Computed values

Formula; Space group; Functional; B_0 [GPa]
Ti7NbN8; Fm-3m; DFT (r2SCAN); 301